DFT results

crystal; symmetry; theory; remark; result
PdAg4Cd2Au; R-3m, rhombohedral; MACE-MPA-0 (machine-learned potential); -; unit-cell volume (hexagonal axes, Z = 3) 440.5 Å³
Li7Cu5Mn12O32; R3, rhombohedral; r2SCAN+U; -; "unit-cell volume (hexagonal axes, Z = 3) 1633 Å³; volume per atom 9.720 Å³"
Mo3C2; P63/mmc, hexagonal; r2SCAN; -; unit-cell volume (Z = 2) 121.9 Å³
TiZrGe; P4/nmm, tetragonal; PBEsol; -; unit-cell volume (Z = 2) 107.5 Å³
NiCu; P-6m2, hexagonal; SCAN; -; "unit-cell volume 21.39 Å³; number of atoms in the cell 2; volume per atom 10.69 Å³"
Mg4PCl5; P-62m; r2SCAN; -; "unit-cell volume 242.3 Å³; number of formula units Z 1"
LaIr4In6; I-42m, tetragonal; r2SCAN; -; "unit-cell volume 482.7 Å³; number of atoms in the cell 22; volume per atom 21.94 Å³"
LiMg2AlO4; Cmmm, orthorhombic; r2SCAN; -; "unit-cell volume (16 atoms) 139.2 Å³; volume per atom 8.700 Å³"
BaB2O3F2; P321, trigonal; r2SCAN; -; "unit-cell volume (8 atoms) 86.40 Å³; volume per atom 10.80 Å³"
BaZn2F6; P63/mcm; r2SCAN; -; unit-cell volume (18 atoms) 277.4 Å³
NbTa; Cmmm, orthorhombic; MACE-MPA-0 (machine-learned potential); -; unit-cell volume (4 atoms) 73.28 Å³
Li2ZnSiTe4; I-42m, tetragonal; PET-OMAD-S (machine-learned potential); -; unit-cell volume (16 atoms) 450.4 Å³
Zn2ZrO4; Imma, orthorhombic; r2SCAN; -; unit-cell volume (Z = 4) 331.5 Å³
InAu2AsTe4; P1, triclinic; r2SCAN; -; "unit-cell volume (Z = 1) 265.2 Å³; volume per atom 33.15 Å³"
TbSCl; P4/nmm, tetragonal; PBEsol; -; "unit-cell volume (6 atoms) 122.2 Å³; volume per atom 20.36 Å³"
Bi3O4Cl; I23, cubic; r2SCAN; -; "unit-cell volume 1217 Å³; number of atoms in the cell 64; volume per atom 19.01 Å³"
Ta3NbAs4O4; P1, triclinic; r2SCAN; -; unit-cell volume (12 atoms) 187.7 Å³
Ni4RhAl5; P4/mmm, tetragonal; r2SCAN; -; unit-cell volume (10 atoms) 120.4 Å³
In2AlSb3; P3m1; PBE; -; "unit-cell volume (6 atoms) 203.8 Å³; volume per atom 33.97 Å³"
Li2CaSc2O5; Cm; HSE06; -; "unit-cell volume (Z = 2) 228.8 Å³; volume per atom 11.44 Å³"
KIrAs; P4/nmm, tetragonal; r2SCAN; -; "unit-cell volume 172.1 Å³; number of atoms in the cell 6"
LaCu10Ag; Pmmm, orthorhombic; r2SCAN; -; "unit-cell volume 172.9 Å³; number of atoms in the cell 12"
Co2Te3O12; Cmm2, orthorhombic; r2SCAN; -; "unit-cell volume 384.2 Å³; number of formula units Z 2"
B1 potassium chloride; -; r2SCAN; -; "unit-cell volume 245.3 Å³; number of atoms in the cell 8; volume per atom 30.67 Å³"
Ba4B11O20F; Cmc21; B3LYP; -; unit-cell volume (Z = 4) 1816 Å³
Ba2SrSi6; P-3m1; PBEsol; -; unit-cell volume (Z = 1) 216.0 Å³
Re2Se3Te; P3m1, trigonal; PBE+D3(BJ); -; "unit-cell volume 121.7 Å³; number of formula units Z 1"
Mn2AlZn; P4/mmm, tetragonal; HISS; doubtful; "unit-cell volume 62.94 Å³; number of formula units Z 1; volume per atom 15.73 Å³"
Cd3AlB8; P6/mmm, hexagonal; r2SCAN; -; "unit-cell volume 125.6 Å³; number of formula units Z 1"
Tl2SiCl6; Fm-3m, cubic; LDA; -; "unit-cell volume 813.3 Å³; number of formula units Z 4; volume per atom 22.59 Å³"
wurtzite cadmium selenide; P63mc, hexagonal; HSEsol; -; "unit-cell volume 111.9 Å³; number of atoms in the cell 4"
Tl5Gd3O12; R-3; r2SCAN; -; unit-cell volume (hexagonal axes, 120 atoms) 1832 Å³